Simulation summary

At the PBEsol level, Co2Mn (P-3m1) shows a mean spin polarization of the phonon-limited electrical conductivity of 23 %, a phonon-limited current spin polarization P, maximized over direction of 25 %, an abs(mean current spin polarization), e–ph scattering only of 23 % and a smallest principal value of the phonon-limited resistivity tensor at 300 K of 17.12 uOhm cm.